Compound & Space group & Theory & Calculated min. direct gap [eV] \\
\hline
Cs$_2$RbRhF$_6$ & #148 & mTASK & 3.329 \\